tetragonal YCo2Ge2 (I4/mmm) was studied in r²SCAN, where its unit cell volume equals 157.9 Å³ and its number of atoms in the cell equals 10. Within r²SCAN, monoclinic WRh2Pt2 (C2/m) is found to have a cell volume of 146.4 Å³ and a number of atoms in the cell of 10.